Computed values

Crystal & Symmetry & System & Method & Result \\
\hline
intermetallic TaTi$_{3}$ & I4/mmm & constrained to the TaAl$_{3}$ lattice & rSCAN & density of states within about 0.2 eV of the Fermi energy 1.353 states/eV per atom; mean Fermi velocity ⟨v$_{F}$⟩ 2.868 10⁵ m/s \\
barium niobium oxide (Ba$_{2}$NbO$_{4}$) & I4/mmm & - & optPBE-vdW & density of states within about 0.2 eV of the Fermi energy 0.410 states/eV per atom \\
intermetallic Hf$_{4}$NiCu & P4/mmm & - & r2SCAN meta-GGA & density of states within about 0.2 eV of the Fermi energy 0.646 states/eV per atom \\
titanium germanide (TiGe) & P6$_{3}$/mmc & - & GGA-PBEsol & density of states within about 0.2 eV of the Fermi energy 0.281 states/eV per atom; mean Fermi velocity ⟨v$_{F}$⟩ 3.527 10⁵ m/s; direction-averaged Drude plasma frequency 2.361 eV; bare in-plane plasma frequency ω$_{p}$,ab 2.158 eV; free-carrier plasma energy in the c direction 2.722 eV; directionally averaged resistivity–mean free path product 38.62 10⁻¹⁶ Ω m² \\
zirconium cobalt germanide (ZrCoGe) & Pnma & (010) surface, 7.8 Å slab & HSE06 hybrid DFT & density of states within about 0.2 eV of the Fermi energy 0.498 states/eV per atom \\
scandium titanium iron carbide (ScTiFe$_{2}$C) & P4/mmm & constrained to the ScMnFe$_{2}$C lattice & PBEsol+SOC & density of states within about 0.2 eV of the Fermi energy 0.889 states/eV per atom; highest spin magnetic moment among all atomic sites 0.001 Bohr magnetons \\
Ti2C & P-3m1 & - & r²SCAN+SOC & density of states within about 0.2 eV of the Fermi energy 0.702 states/eV per atom \\
ZrMo$_{2}$Se$_{4}$Te$_{2}$ & P3m1 & - & r²SCAN+rVV10 & density of states within about 0.2 eV of the Fermi energy 0.390 states/eV per atom \\
intermetallic TiCu$_{5}$ & F$\bar{4}$3m & - & HISS & density of states within about 0.2 eV of the Fermi energy 0.452 states/eV per atom \\
hafnium telluride (Hf$_{3}$Te$_{2}$) & I4/mmm & - & rev-vdW-DF2 & density of states within about 0.2 eV of the Fermi energy 0.554 states/eV per atom \\
β-MoNi$_{4}$ & - & -1% isotropic strain within the (110) plane & mBEEF & density of states within about 0.2 eV of the Fermi energy 0.955 states/eV per atom \\
TiNbMoAl2 & P-1 & -1% uniaxial strain along [001] & GGA-PBEsol & density of states within about 0.2 eV of the Fermi energy 0.763 states/eV per atom; strain energy 0.761 meV atom⁻¹; uniaxial tensile stress (negative in compression) -1.453 GPa \\